Computed values

r²SCAN+rVV10 with HSE06 band edges gives monolayer GaSe on TiS2 (remark: this method failed a lab check: a barrier's change between two contacts, against spectra) an electron barrier height of 2.39 eV and a hole barrier height of 0.601 eV.